Calculated properties

crystal	symmetry	system	theory	remark	result
Y2Ni3	Cmce, no. 64	-	DFT-r2SCAN	-	Vzz at the Y nucleus 4.15 ×10²¹ V/m²; yttrium electric field gradient (EFG) asymmetry parameter 0.77
Fr2BaAm2O7	I4/mmm, no. 139	-	DFT-HSE06	-	theoretical smallest valence-to-conduction band separation at the same k-point 2.76 eV
Na2NiH4	I4/mmm	-	DFT-r2SCAN	-	in-plane (ab) hole effective mass 15 m_0; c-axis hole effective mass 2.8 m_0
interstitial fluorine segregated at the NiSi(001)/Si(001) interface	-	1.12×10¹⁴ per cm²	DFT-HSE06	another sort of site lies lower; a nearly equal site gives another shift; the contact is strongly strained; an idealized interface; the same calculation in r2SCAN failed its lab check	energy change on moving from the main interface site to an interstitial site in the bulk of silicon 2.06 eV; relative energy of the interface interstitial (main interface site as zero) -0.04 eV; interstitial energy in the NiSi interior with respect to the main interface site 3.66 eV
Pm-3n Nb3Te(110) on F-43m ScNiSb(110)	-	-	r2SCAN+rVV10	-	minimum interfacial distance 2.45 Å; interfacial dipole shift -0.348 eV
Mg6RhSb2	P-62m	-	DFT-r2SCAN	-	Rh 4d PDOS at EF (states/eV/Rh atom) 0.20; Sb 5s PDOS at EF (states/eV/Sb atom) 0.020; Sb 5p PDOS at EF (states/eV/Sb atom) 0.47
Co2IrNi3Ga2	P-4m2	+1.5% biaxial strain in the (001) plane, other dimensions held	PBEsol+DMFT	-	largest long-lived d-shell local moment in the paramagnetic state 1.362 μ_B; largest instantaneous d-shell magnetic moment 1.773 μ_B; mass enhancement m*/m 3.117
LaPt on amorphous HfSiO4	-	-	r2SCAN with HSE06 band edges	a learned potential made the glass; doubtful	p-type barrier height 4.91 eV